Simulation summary

Hg4TaCl6 (space group No. 162); r²SCAN; magnetization M: 0.0 Bohr magnetons per atom
TiWC (space group No. 119); r²SCAN; ΔEf: -0.4 eV per atom
ReRu4B5 (space group No. 38); r²SCAN; mass per unit volume: 10.51 g/cm³; energy relative to competing phases: 43 meV atom⁻¹; crystal binding energy relative to isolated atoms: 6.68 eV per atom; N(EF): 0.35 per eV per atom
Ba2YbI6 (space group No. 189); r²SCAN+rVV10; mass per unit volume: 5.85 g/cm³; energy relative to competing phases: 36 meV atom⁻¹; crystal binding energy relative to isolated atoms: 3.65 eV per atom
WNb3 (space group No. 123); GGA-PBE; calculated bandgap energy: 0.0 eV
TiTaVC3 (space group I4mm); PET-OMat-S (machine-learned potential); B0: 276 GPa
Nd2TiO2Se3 (space group No. 63); HSE (remark: 4f levels left out); calculated bandgap energy: 0.8 eV
rock salt MgS (space group No. 225), [110]–[001] shear strain: +4.5%; GGA-PBEsol; isotropic aggregate VP: 7.503 km s⁻¹; transverse sound velocity vt of the polycrystalline aggregate: 4.512 km s⁻¹; ΘD (elastic): 573.6 K
β-LiAl (space group Fd-3m), (110) surface, 9.0 Å film; r²SCAN+D3(BJ); vacuum work function: 4.1 eV
Pt2Si (space group I4/mmm), +1% biaxial strain in the (001) plane, other dimensions held; DFT-LDA; electronic DOS in a window of about ±0.2 eV centered on the Fermi energy: 0.260 states/eV per atom; Fermi-surface average of vF: 10.10 10⁵ m/s; E_strain: 5.253 meV atom⁻¹; direction-averaged in-plane stress σip (positive for tension): 5.456 GPa
anatase VO2, at the lattice parameters of TiO2; GGA-PBEsol; magnetization M: 0.3 Bohr magnetons per atom
InP, -2% uniaxial deformation along [111]; GFN1-xTB (tight binding); minimum optical phonon frequency ω_min at the Γ point (imaginary modes negative): 335.9 cm⁻¹